First-principles data

amorphous Sc0.6Ti0.4O1.24N0.31 deposited on 4H-SiC by r²SCAN (remark: a learned potential made the glass) => density of the dielectric 3.69 g/cm³, optical dielectric constant of the insulator 5.09
BaCa(SeO4)2 [R-3, no. 148] by r²SCAN => single-crystal elastic constant C11 85.0 GPa, single-crystal elastic constant C12 36.7 GPa, single-crystal elastic constant C13 34.7 GPa, single-crystal elastic constant C33 56.2 GPa, single-crystal elastic constant C44 35.5 GPa, single-crystal elastic constant C14 12.8 GPa
La2ZrNi9 [R-3m, no. 166] by r²SCAN => principal component of the electric field gradient at the lanthanum site -6.96 ×10²¹ V/m², asymmetry parameter η of the La EFG tensor 0.00, La quadrupolar coupling constant CQ (absolute value) 34.7 MHz, highest NQR transition frequency for La 7.43 MHz, principal component of the electric field gradient at the zirconium site 10.3 ×10²¹ V/m², asymmetry parameter η of the Zr EFG tensor 0.00
(100)-oriented half-Heusler MnIrSb surface, a half layer of Ir termination above MnSb by r²SCAN => outward shift δz of outer Ir atoms with respect to mid-slab -0.25 angstrom
TlCu2O4 [C2/c, no. 15] by HSE06 => largest sphere-integrated Cu moment magnitude 0.69 Bohr magnetons
Y2Pd4P3 [I-4m2, no. 119] by r²SCAN => bare intraband plasma frequency ħω_p 2.90 eV, lowest principal unscreened plasma frequency 0.88 eV, energy of the lowest plasmon mode 16.38 eV, solar absorptance αs (opaque) 49 %, daylight transmission at 10 nm thickness 29 %, bandwidth of hyperbolic dispersion 0.17 eV
Sc4InAlN6 [C2/m] by HSE06 => theoretical E_gap 2.1 eV
Cu2HgSiTe2S2 [C2, no. 5], V(Te), optimal growth conditions for forming the defect by r2SCAN with HSE06 band edges => defect formation energy at mid-gap 1.04 eV